First-principles data

| Crystal | Symmetry | Theory | Result |
|---|---|---|---|
| B₄O₁₂Sc₃Tm | P-1, triclinic | r2SCAN | E above hull 10 meV/atom; calculated density 4.33 g/cm3 |
| Al₃Pd₂Pt₃ | Immm, orthorhombic | r2SCAN | Pd 4d partial density of states at the Fermi level per eV per Pd atom 0.43; Pt 5d partial density of states at the Fermi level per eV per Pt atom 0.21; Al 3p partial density of states at the Fermi level per eV per Al atom 0.22 |